First-principles data

formula & space group & system & theory & result \\
\hline
ScCuAg intermetallic & I4mm, #107 & - & r2SCAN & single-crystal elastic constant C11 131 GPa; single-crystal elastic constant C12 95.8 GPa; single-crystal elastic constant C13 80.1 GPa; single-crystal elastic constant C33 171 GPa; single-crystal elastic constant C44 48.5 GPa; single-crystal elastic constant C66 88.2 GPa \\
K₃VO₈ & I-42m, #121 & - & r2SCAN & one-dimensional r.m.s. amplitude of vibration of potassium atoms at 298 K 0.167 Å; one-dimensional r.m.s. amplitude of vibration of vanadium atoms at 298 K 0.093 Å; one-dimensional r.m.s. amplitude of vibration of oxygen atoms at 298 K 0.132 Å \\
In2BiAs & I-42d & (001) surface, ending in half a plane of In over BiAs & r2SCAN+rVV10 & outward displacement of the outermost In atoms relative to the slab centre -1.34 Å \\
LuAu₃Al₇ intermetallic & R-3c, #167 & - & r2SCAN & DOS at E_F with SOC 0.17 per eV per atom \\